First-principles data

BaAgB9O15 [R3c, #161]
functional: DFT-r2SCAN
Pugh's ductility index (B/G): 3.21
longitudinal elastic wave velocity (vl): 5.29 km s⁻¹
vt: 2.48 km s⁻¹
average sound velocity: 2.79 km s⁻¹
θ_Debye: 361 K
minimum phonon thermal conductivity: 1.1 W/m·K